Calculated properties

Compound, Space group, System, Theory, Result, experimental value
WGeSi, "Fdd2, orthorhombic", on the lattice of TiGeSi, SCAN, D(E) averaged from about 0.2 eV below to about 0.2 eV above EF 0.290 states/eV per atom, -
BaB2C5, "C2, monoclinic", -, r2SCAN, net magnetic moment μ 0.00 Bohr magnetons per atom, -
CaYAlO4, Cmcm, -, r2SCAN, splitting between the top two valence bands at the VBM 0.26 eV; minimum energy separation to the next conduction band for states near the CBM 1.58 eV; minimum energy spacing between the highest and second-highest valence bands near the band edge 0.09 eV; magnitude of the exchange splitting of the conduction band edge 0.00 eV; magnitude of the exchange splitting of the valence band edge 0.00 eV, -
La2NiGeO6, R-3, -, r2SCAN+U, density 7.13 g/cc, -
ZnSnSSe, "R3m, rhombohedral", "nanosheet, 3 layers", rev-vdW-DF2, energy of cleavage 0.31 J/m^2, -
rock salt barium sulfide, "Fm-3m, cubic", -, PET-OMat-S (machine-learned potential), ΔEf -2.09 eV per atom, formation enthalpy -2.39 eV/atom (298 K)
FeVO4, P31c, -, r2SCAN+U, ΔEf -2.01 eV per atom, FeVO4 (P-1): formation enthalpy -277.72 kcal/mol (298 K)
CsP2, "P2_1/m, monoclinic", -, r2SCAN+rVV10, volume per atom 36.4 Å³/atom, -